Calculations on Co3Fe2Pt [#25] with PW91 (remark: another spin order may be lower) yield a net moment per formula unit of 10.65 μB.
Calculations on Zr2Sn2SbTe [#129] with r2SCAN+rVV10 yield a M_tot of 0.00 μB per formula unit.
Calculations on ReRuSiP [Pmc21] with r2SCAN yield a magnetic moment of 0.00 μB/formula unit.
Calculations on VSe [#194] with PBEsol (remark: other calculations of this phase find no net moment) yield a magnetic moment per formula unit of 2.04 μB.
With r2SCAN+U, we obtain for LaNd3Fe4O12 [#6] (remark: 4f moments left out) a total magnetic moment of 0.00 μB/formula unit.
Calculations on WMoO3 [#161] with r2SCAN+U yield a net magnetic moment of 0.00 μB per formula unit.
With PBEsol, we obtain for TaAl12 [#176] a magnetic moment per formula unit of 0.00 μB.
With PBEsol, we obtain for Ce2FeGe4 [Amm2] (remark: another spin order may be lower) a total magnetic moment per formula unit of 0.88 μB.
Calculations on Be32OSe31 [#215] with r2SCAN yield a net magnetic moment of 0.00 μB per formula unit.
With r2SCAN+rVV10, we obtain for CeTe2I2 [#12] (remark: the magnetic order is undecided) a magnetic moment of 0.00 μB per formula unit.
With r2SCAN, we obtain for Ce3Ni6Al14Ge6 [P-3m1] (remark: the magnetic order is undecided) a magnetic moment of 0.9 μB per formula unit.
Calculations on KY2NiC5 [#31] with r2SCAN yield a magnetic moment of 0.00 μB/formula unit.
Calculations on EuGa2H2 [#164] with r2SCAN yield a magnetic moment of 6.98 μB per formula unit.
Calculations on PbZn5BeIn8Se20 [#82] with r2SCAN+rVV10 yield a M_tot of 0.00 μB per formula unit.
With r2SCAN, we obtain for La2Si3 [#63] a total spin moment of 0.19 μB/formula unit.
With r2SCAN+U, we obtain for Nb2V4O9 [#165] a net moment of 0.00 μB/formula unit.